r2SCAN+rVV10 predicts that triclinic C9H6EuN3O7 (P-1) has a mean Bader charge (Eu) of 2.17 e, a mean Bader charge (C) of 0.82 e, a mean Bader charge (O) of -1.26 e, a mean Bader charge (N) of -0.98 e and a mean Bader charge (H) of 0.36 e. r2SCAN with HSE06 band edges predicts that a Hf-site vacancy in triclinic CeHf3O8 (P1) (1a (0.48, 0.51, 0.95), allowed μi giving the lowest defect ΔHf) has a formation energy with Fermi level at valence band top (charge -4) of 12.49 eV. r2SCAN+rVV10 predicts that orthorhombic Rb2PtSb (Cmcm) has a density of 6.04 g/cm³, an energy above competing phases of 54 meV/atom, a cohesive energy of 3.05 eV/atom and a states at Fermi level of 0.38 per eV per atom. hybrid DFT (HSE06) gives S substituting for O in YAsO (Cm) (1 in 10) a density of states within about 0.4 eV of the Fermi level of 0.108 states/eV per atom. hybrid DFT (HSE06) predicts that tetragonal RbLiCdS2 (I-4m2) has a calculated least direct gap of 3.06 eV and a calculated band gap with spin-orbit coupling of 3.06 eV. DFT (r2SCAN) predicts that orthorhombic Er2FeC4 (Ibam) has an elastic constant (C44) of 58.0 GPa, an elastic constant (C55) of 77.9 GPa and an elastic constant (C66) of 46.3 GPa. DFT (r2SCAN) gives Sc2AlN3 (I4/mmm) (at 3 GPa) a lowest optical phonon at the zone centre (negative if imaginary) of 76.27 cm⁻¹. DFT (r2SCAN) gives monoclinic ordered CuSe1.5S0.5 (Pm) a mean Bader basin volume (Cu) of 11.9 Å³, a mean Bader basin volume (Se) of 22.7 Å³ and a mean Bader basin volume (S) of 20.8 Å³. r2SCAN+D3(BJ) predicts that SiH3Br (Cmc21) (at 4 GPa) (remark: without LO-TO splitting) has a top optical phonon of 2371 cm⁻¹. r2SCAN+rVV10 predicts that TlBiCl4 (C2/c) has a hole mass (at 3° from the normal to the ab plane) of 1.1 m_e, a hole mass (along b) of 1.6 m_e and a hole mass (at 3° from a) of 5.7 m_e. DFT (r2SCAN) gives tetragonal CrCo4Ni (P4/mmm) a field gradient Vzz (Cr) of 0.23 ×10²¹ V/m², a field gradient's asymmetry (Cr) of 0.00, a quadrupole coupling size (Cr) of 0.844 MHz, a highest NQR line (Cr) of 0.422 MHz, a field gradient Vzz (Ni) of -0.53 ×10²¹ V/m² and a field gradient's asymmetry (Ni) of 0.00. hybrid DFT (HSE06) predicts that orthorhombic Pb2SiS6 (Ibam) has a calculated least direct gap of 1.82 eV and a calculated band gap with spin-orbit coupling of 1.69 eV. DFT (r2SCAN) predicts that tetragonal Ta2NiPt9 (P4/mmm) has a calculated band gap of 0.00 eV. r2SCAN + SOC predicts that monoclinic Sc2CrF8 (C2/m) has a magnetic anisotropy constant of 0.17 MJ/m³, a magnetic anisotropy energy of 0.15 meV per magnetic atom, a magnetic anisotropy field of 1.3 T, a magnetic hardness parameter of 1.39, a bound on the energy product of 22 kJ/m³ and a spin magnetisation of 0.33 T. r2SCAN+U predicts that monoclinic La2FeInO6 (P21/c) has a Neel temperature of 13 K, a mean field temperature of 31 K, a Curie Weiss temperature of -81 K, a magnon bandwidth of 5.8 meV and a fastest magnon speed of 3.6 km/s. r2SCAN with HSE06 band edges gives Li-site Fe in orthorhombic pentalithium aluminate (Li5AlO4) (Pbca) (Wyck. 8c, x/a = 0.17, y/b = 0.62, z/c = 0.61) an emission width at 300 K (hole capture at charge 0) of 0.78 eV.